First-principles data

Ta2Nb2Pt in Cm was studied in r2SCAN meta-GGA, where its mean bond length at the Ta site for 14-fold coordination equals 3.015 angstrom and its mean bond length at the Nb site for 14-fold coordination equals 3.016 angstrom.
Ni2CoGaO6 in R3 ((0001) biaxial strain, ε = +2%) was studied in r2SCAN meta-GGA, where its a-axis lattice constant equals 4.963 angstrom, its c-axis length equals 13.00 angstrom, its mass per unit volume equals 6.146 g/cm^3, its average nearest-neighbor distance equals 1.917 angstrom, its shortest Ni–X distance (X in the first shell) equals 1.899 angstrom and its maximum distance from Ni to its first-shell neighbors equals 2.076 angstrom.
the Fe5Ga3Ge2(201) surface in P4/mmm was studied in r2SCAN meta-GGA, where its surface formation energy equals 1.15 J/m^2.
Ca2Mg2CuP3 in P63/mmc was studied in r2SCAN meta-GGA, where its effective mass of electrons equals 0.40 m0.
CaYPd8B2 in P6/mmm was studied in r2SCAN meta-GGA, where its resistivity–mean free path product along the worst axis equals 28.6 ×10⁻¹⁶ Ω m².
Within r2SCAN meta-GGA, CdMnCr4Se8 in F-43m is found to have an energy separation between the spin-up and spin-down valence band maxima of 0.57 eV and an energy of the other spin channel's band edge above the conduction band minimum of 0.37 eV.
Within r²SCAN+rVV10 with HSE06 band edges, a N substitutional on O in praseodymium oxybromide in P4/nmm (remark: 4f levels left out) is found to have a charge-state transition level (2+/0) referenced to the VBM of 1.44 eV, a charge-state transition level (2+/0) under the CBM of 4.09 eV, a charge-state transition level (0/1-) referenced to the VBM of 1.89 eV and a charge-state transition level (0/1-) under the CBM of 3.64 eV.
Within r2SCAN meta-GGA, V2CuAl in P4/mmm is found to have a Vzz(V) of -0.79 ×10²¹ V/m², a V-site field-gradient asymmetry parameter of 0.19, a V quadrupolar coupling magnitude of 0.990 MHz, a frequency of the uppermost V NQR line of 0.211 MHz, a Vzz(Cu) of -5.33 ×10²¹ V/m² and a Cu-site field-gradient asymmetry parameter of 0.00.